hexagonal Ce1 Cl2 H1 [P63/mmc] | HSE06+D3(BJ) (remark: doubtful) | calculated bandgap energy: 3.7 eV
I4/mcm Ba3TiS5(001) on Cmce Ba2PdF6(100) | r2SCAN+rVV10 with HSE06 band edges | valence band lineup (Ba3TiS5 measured from Ba2PdF6): 2.81 eV | conduction band lineup (Ba3TiS5 measured from Ba2PdF6): 0.99 eV
tetragonal Cd2 Ni1 Ti4 [I4/mmm] | r²SCAN (remark: the magnetic order is undecided) | maximum on-site magnetic moment: 0.31 μB | net magnetization: 0.00 T | spin polarization ratio at the Fermi energy (absolute value): 0.00 % | FM stabilisation energy against the most favourable competing order: -4 meV per magnetic atom
monoclinic Au1 Cs1 S3 [C2/c], at 300 K | r2SCAN+rVV10 | cubic anharmonic force as a percentage of the harmonic force at classical thermal displacements: 22 | percentage share of four-phonon interactions in the scattering of heat-conducting phonons: 16 | Wigner coherence term as a percentage of total κL: 14
hexagonal Cu1 Lu1 O2 [P63/mmc] | PET-OMAD-S (machine-learned potential) | mean atomic volume: 14 Å3/atom
CaFeTeO6 [P-31c] | r2SCAN+U | E_above_hull: 34 meV per atom | crystallographic density Dx: 4.65 g/cm^3 | ΔHf (incl. SOC): -1.812 eV/atom
orthorhombic Cr1 H7 K3 [Fmm2] | r2SCAN shifted to the HSE06 gap | refractive index in the long-wavelength limit: 1.69 | ion-clamped dielectric constant: 2.86 | 589 nm refractive index: 1.72 | long-wavelength Δn: 0.035 | birefringence value (Δn) at λ = 589 nm: 0.037 | Abbe coefficient: 32
triclinic I2 Pd1 Te1 [P-1] | HSE06 + spin-orbit coupling | intrinsic carrier density at room temperature: 1.7e+15 per cm³ | intrinsic carrier density at 600 K: 5.7e+17 per cm³ | intrinsic carrier density at 900 K: 5.9e+18 per cm³
orthorhombic In1 Mg2 N4 V1 [Pmn21] | r²SCAN | shear modulus of elasticity: 62.8 GPa | Young's modulus (Y): 164 GPa | ν: 0.31 | crystallographic density Dx: 4.38 g/cm^3 | bulk modulus under hydrostatic loading: 143 GPa | Ranganathan–Ostoja-Starzewski anisotropy index: 0.02
rhombohedral F6 Ge1 Mg1 [R-3] | r²SCAN | ion-clamped dielectric constant: 2.00 | ionic dielectric constant ε_ion: 2.71 | refr. index: 1.41 | birefringence Δn: 0.002 | sub-gap reflectivity R: 0.029 | electronic polarizability: 5.67 Å³ per formula unit
orthorhombic Dy1 N2 P1 [Pmmn] | r²SCAN | density of states effective mass for electrons: 1.1 mₑ | conduction band effective density of states Nc at room temperature: 2.8e+19 per cm³ | spacing of the two lowest CBs: 0.00 eV | effective mass of holes: 0.70 mₑ | hole density-of-states effective mass: 1.4 mₑ | VB effective density of states at room temperature: 4.3e+19 per cm³
rhombohedral Ba1 C4 Mn3 O12 [R32] | r2SCAN+U | occupation n_2p per O atom: 4.9 | occupied O 2p band center relative to the valence band maximum: -4.31 eV